Calculated properties

Ge1 Si1 Ta1 (P3_212, #153), (11-21) facet, slab: large by learned potential, on a structure that it relaxed and DFT didn't => hydrogen adsorption energy predicted by a machine-learning interatomic potential on a structure optimised by the potential rather than by DFT -0.18 eV, nitrogen adsorption energy predicted by a machine-learning interatomic potential on a structure optimised by the potential rather than by DFT -1.12 eV, hydrogen adsorption energy minus nitrogen adsorption energy from a machine-learning force field (MLFF), on an MLFF-optimised structure not optimised by DFT 0.94 eV